{"formula": "MoNbLiO6", "sg": "R3", "xc": "PET-OMat-S (machine-learned potential)", "unit cell volume (hexagonal axes) [Å³]": 332.5, "number of formula units Z": 3}
{"formula": "PdRb2F3Br", "sg": "Amm2", "xc": "r²SCAN", "unit cell volume [Å³]": 316.0, "number of atoms in the cell": 14}
{"formula": "B2PAs", "sg": "P-4m2", "xc": "r²SCAN", "unit cell volume (Z = 1) [Å³]": 50.53}
{"formula": "FeTaB", "sg": "Pmma", "xc": "r²SCAN", "unit cell volume [Å³]": 197.6, "number of formula units Z": 6, "volume per atom [Å³]": 10.98}
{"formula": "LiSeH", "sg": "Cc", "xc": "r²SCAN+rVV10", "unit cell volume (Z = 4) [Å³]": 213.6}
{"formula": "AlZn", "sg": "Fd-3m", "xc": "PET-OMat-S (machine-learned potential)", "unit cell volume (16 atoms) [Å³]": 264.7}
{"formula": "Cu2Pt3", "sg": "P3m1", "xc": "r²SCAN", "unit cell volume (5 atoms) [Å³]": 69.95}
{"formula": "ThNa2P2", "sg": "P-3m1", "xc": "GGA-PBE", "unit cell volume [Å³]": 123.7, "number of formula units Z": 1}
{"formula": "In2ZnLaMg", "sg": "I4mm", "xc": "r²SCAN", "unit cell volume (Z = 2) [Å³]": 243.5}
{"formula": "PbBi5O7(NO3)4F", "sg": "P1", "xc": "optB86b-vdW", "unit cell volume (Z = 1) [Å³]": 389.7, "volume per atom [Å³]": 12.99}
{"formula": "Co3GeSe5", "sg": "P2/m", "xc": "r²SCAN", "unit cell volume (18 atoms) [Å³]": 300.2}
{"formula": "SnNbHf2", "sg": "P4/mmm", "xc": "r²SCAN", "unit cell volume (4 atoms) [Å³]": 82.96}
{"formula": "VSnSe3Te", "sg": "Cm", "xc": "rev-vdW-DF2", "unit cell volume [Å³]": 300.6, "number of formula units Z": 2, "volume per atom [Å³]": 25.05}
{"formula": "Co3Sn4", "sg": "R-3m", "xc": "GGA-PBEsol", "unit cell volume (hexagonal axes, Z = 3) [Å³]": 369.7, "volume per atom [Å³]": 17.60}
{"formula": "ZnMgSSe", "sg": "P4/mmm", "xc": "r²SCAN", "unit cell volume (4 atoms) [Å³]": 73.06, "volume per atom [Å³]": 18.27}
{"formula": "Ce4C2I2Br3", "sg": "C2/m", "xc": "r²SCAN+rVV10", "unit cell volume (22 atoms) [Å³]": 638.0, "volume per atom [Å³]": 29.00}